Simulation summary

Sc3Ni2CuZn3 (space group P-62m) by r2SCAN -> reflectance (450 nm) 56 %, reflectance (550 nm) 58 %, reflectance (633 nm) 54 %, reflectance (650 nm) 54 %
Al9 Pt3 Sr2 (space group #63) by r2SCAN -> states at Fermi level with spin-orbit coupling 0.16 per eV per atom
Li2 Na1 Np1 S4 (space group #119) by r2SCAN -> distance to the next valence band of its spin 0.16 eV
hexagonal Laves phase PuOs₂ by r2SCAN -> mean Bader charge (Pu) 1.31 e, mean Bader charge (Os) -0.66 e